Calculated properties

We ran DFT (r2SCAN) on ordered ZnSe₀.₆S₀.₂Te₀.₂ (space group Cm, no. 8) (+2% biaxial strain in the (001) plane) and found that its lowest Γ-point phonon frequency excluding acoustic modes (imaginary reported as negative) is 52.82 cm-1, its average ε∞ is 6.591 and its n_avg (long-wavelength limit, mean over directions) is 2.567.
When Mg₃In₂Se₆ (space group R3, no. 146) is calculated with r2SCAN+rVV10 and r2SCAN, the Fröhlich coupling constant α for electrons is 0.714, the electron-polaron binding energy Eb is 20 meV, the effective mass of the electron polaron is 0.22 m₀, the Frohlich coupling strength for holes is 1.74 and the stabilisation energy of the hole polaron is 51 meV.
We ran hybrid DFT (HSE06) on Cs₂KUBr₆ (space group Fm3̄m, no. 225) and found that its calculated minimum direct energy gap is 2.70 eV.
When CuGaF₆ (space group R3̄, no. 148) is calculated with DFT (r2SCAN), the phonon cutoff frequency is 637 cm-1, the average phonon frequency is 313 cm-1, the equivalent Debye temperature for the first phonon frequency moment is 601 K, the largest phonon band gap is 33 cm-1, the zero-point energy is 58.3 meV/atom and the specific heat capacity at constant volume cV (T = 298 K) is 0.655 J g⁻¹ K⁻¹.
We ran DFT-PBEsol on NaBiTi₂O₆ (space group R3, no. 146) (+2.4% biaxial strain in the (0001) plane) and found that its effective mass of electrons is 0.77 m₀.
When RbScTe₂ (space group P6₃/mmc, no. 194) is calculated with DD-PBE0, the calculated electronic band gap is 1.70 eV.
When Ag4SBr2 (space group P21/m) is calculated with r2SCAN+rVV10, the n(Ag 4d) per atom summed over filled states is 9.8, the occupied Ag 4d band center relative to the valence band maximum is -3.58 eV, the n(S 3p) per atom summed over filled states is 4.9, the occupied S 3p band center relative to the valence band maximum is -3.16 eV, the n(Br 4p) per atom summed over filled states is 5.5 and the occupied Br 4p band center relative to the valence band maximum is -3.11 eV.
When a SnSe₂(0001) [P3̄m1]/Bi₂Se₃(0001) [R3̄m] stack is calculated with r2SCAN+rVV10, the work of separation (WoS) is 0.24 J/m^2, the d_min (film–substrate) is 3.42 angstrom and the potential step due to the interface dipole is -0.02 eV.
We ran DFT (r2SCAN) on PdCuZn₃ (space group Pnma, no. 62) and found that its hyperbolic window width is 0.00 eV and its average interband contribution to Im(ε) in the 800–2500 nm range is 25.
We ran DFT (r2SCAN) on a chemically disordered alloy of La₃Ni₂Rh₂Ge₄ (space group Immm, no. 71) and found that its atomic volume is 19.9 Å3/atom.
We ran r2SCAN+rVV10 on C₁₆H₁₄Cl₂Cu₂N₂O₂ (space group P2₁/c, no. 14) and found that its magnitude of CQ(Cu) is 31.2 MHz, its highest ν_NQR(Cu) is 15.7 MHz, its Vzz at the O nucleus is -17.7 ×10²¹ V/m², its EFG asymmetry (O) is 0.17, its magnitude of CQ(O) is 10.9 MHz and its highest ν_NQR(O) is 3.26 MHz.
When V₃Mo₄ (space group R3̄, no. 148) is calculated with DFT (r2SCAN), the density of states at the Fermi energy is 0.56 per eV per atom.
When YAgCr₂O₈ (space group I4̄m2, no. 119) is calculated with r2SCAN+U, the net magnetic moment μ is 0.00 μB per atom.
When melt-quenched amorphous Sb₀.₄₈Te₀.₃₅Se₀.₁₇ is calculated with r2SCAN+rVV10 (remark: a learned potential made the glass), the ρ is 5.743 g/cm^3, the modulus of elasticity is 21.589 GPa, the average atomic coordination is 2.640, the mean bond distance is 2.837 angstrom and the E_form is -0.035 eV per atom.
We ran r2SCAN+rVV10 on a small electron polaron in K₂AgAs₃Se₆ (space group P2₁/c, no. 14) and found that its trapping energy E_trap is 0.05 eV, its energy level below the conduction band minimum is 0.59 eV and its strain energy of the distorted lattice is 0.54 eV.
We ran DFT (r2SCAN) on Na₃Li₄Sn₂ (space group P3̄m1, no. 164) and found that its absorption cross section per unit volume of a small sphere in water from 400 to 700 nm is 18 μm²/μm³ and its absorption cross section per unit volume of a small sphere in water from 700 to 1350 nm is 8.6 μm²/μm³.
When Zr₂CoPTe (space group P6₃/mmc, no. 194) is calculated with DFT (r2SCAN), the absorption cross section per unit volume of a small sphere in water from 400 to 700 nm is 9.3 μm²/μm³ and the absorption cross section per unit volume of a small sphere in water from 700 to 1350 nm is 2.9 μm²/μm³.
We ran DFT (r2SCAN) on BaPt(AsO₄)₂ (space group C2/m, no. 12) and found that its hull distance is 21 meV/atom, its cohesive energy is 4.59 eV per atom, its mass density is 5.82 g/cm^3 and its DFT+SOC formation energy is -1.580 eV per atom.
When a Be vacancy (V_Be) in BeGeAs₂ (space group I4̄2d, no. 122) is calculated with r2SCAN with HSE06 band edges (remark: further charges may be stable), the photoluminescence linewidth at 300 K for recombination of a conduction-band electron with the defect in charge state -1 is 0.25 eV.
When Au₃Cu₅ (space group Cmmm, no. 65) is calculated with PET-MAD-S 1.6 (machine-learned potential), the bulk elastic modulus is 138 GPa.
We ran r2SCAN+rVV10 on VSeS (space group R3̄m, no. 166) and found that its Vzz at the S nucleus is -2.25 ×10²¹ V/m², its EFG asymmetry (S) is 0.00, its magnitude of CQ(S) is 3.78 MHz and its highest ν_NQR(S) is 1.89 MHz.
When a RuB₂(001) [Pmmn]/Ba₂PbO₄(110) [I4/mmm] stack is calculated with r2SCAN+rVV10, the d_min (film–substrate) is 1.44 angstrom and the potential step due to the interface dipole is -0.308 eV.
When Y₂ScTe₂ (space group P4/mbm, no. 127) is calculated with DFT (r2SCAN), the D(E) averaged from about 0.4 eV below to about 0.4 eV above EF is 0.879 states/eV per atom.
When the amorphous SiO₂–Ag interface is calculated with r2SCAN with HSE06 band edges (remark: a learned potential made the glass; doubtful), the ΦBp is 5.25 eV.